{"compound": "Ra6ThO8", "space_group": "Fm-3m, cubic", "method": "r2SCAN + SOC", "split-off energy Δso [eV]": 0.015, "energy separation of the spin-split valence bands [meV]": 0.00, "valence-band spin-splitting coefficient α [eV Å]": 0.00, "SOC-induced conduction-band spin splitting [meV]": 0.00, "SOC-induced spin-splitting parameter α (conduction band) [eV Å]": 0.00}